At the r²SCAN level, PuZn2P2 [P-3m1] shows an ε′(633 nm) of 11 and an imaginary part of the dielectric function at 633 nm of 5.5.
At the SevenNet-0+D3(BJ) (machine-learned potential) level, C5H4Cl2OS2 [C2/c] shows an E_form of -0.28 eV/atom.